Computed values

orthorhombic NGO, wavelength: 193, thickness: 2000, diameter: 80, bias: 5, gap: HSE06, bands: semilocal; AMSET (on r2SCAN's bands); electron mobility (μ_e) in the PD: 82.5 cm²/Vs; photodiode hole mobility μ_h: 5.4 cm²/Vs
La₂Sn₂O₇ (lanthanum stannate) in Fd-3m, no. 227, wavelength: 193, thickness: 1200, diameter: 40, bias: 3, gap: HSE06, bands: semilocal; AMSET (on r2SCAN's bands); electron mobility (μ_e) in the PD: 85.1 cm²/Vs; photodiode hole mobility μ_h: 7.3 cm²/Vs